Q: What does r²SCAN give for Sr2Ca6PtAg [Fm-3m]?
A: The density of states at the Fermi level with spin-orbit coupling is 0.62 per eV per atom.

Task: estimate the r²SCAN result for orthorhombic VW3B4 [Pmm2, #25].
Answer: density of states at the Fermi level with spin-orbit coupling 0.40 per eV per atom and cohesive energy with SOC 7.04 eV atom⁻¹